Simulation summary

According to PET-MAD-S 1.6 (machine-learned potential), SrZnSi [I4$_1$md] has a conventional cell volume (12 atoms) of 281.9 Å³.

At the SevenNet-0 (machine-learned potential) level, CuAlF$_4$ [R$\bar{3}$m] shows a unit cell volume (hexagonal axes, Z = 3) of 193.5 Å³.

At the rigid-ion Morse (force field) level, fluorite-type stannic oxide shows a conventional cell volume of 130.5 Å³ and a number of atoms in the cell of 12.

At the rev-vdW-DF2 level, AlGa5N5As [P3m1] shows a volume of the conventional unit cell of 157.1 Å³ and a number of formula units Z of 1.

At the r²SCAN level, Mn2Cu3Ga [R-3m] shows a unit cell volume (hexagonal axes, 18 atoms) of 239.0 Å³ and a volume per atom of 13.28 Å³.

According to r²SCAN, lacunar spinel GaNb$_4$S$_8$ has a cell volume V of 1010 Å³, a number of formula units Z of 4 and a volume per atom of 19.42 Å³.

At the r²SCAN level, ScGaS$_3$ [C2/c] shows a unit-cell volume of 850.4 Å³ and a number of formula units Z of 8.

According to WC, Na2LiSbSe4 [I-4] (remark: doubtful: it relaxed to a cell whose proportions differ from the given one's by over 8%) has a volume of the unit cell (Z = 2) of 426.3 Å³ and a volume per atom of 26.64 Å³.

According to GGA-PBE, TaSi$_3$C$_4$ [P3m1] has a unit cell volume (8 atoms) of 91.64 Å³.

At the PET-OMat-S (machine-learned potential) level, BaIrGa$_2$ [R$\bar{3}$m] shows a volume of the unit cell (hexagonal axes) of 290.1 Å³, a number of atoms in the cell of 12 and a volume per atom of 24.17 Å³.

According to AM05, LaPtSi2 [R-3m] has a unit-cell volume (hexagonal axes, 12 atoms) of 231.5 Å³.

At the r²SCAN level, SnPbGe2 [Pmc21] shows a volume of the conventional unit cell of 242.0 Å³ and a number of atoms in the cell of 8.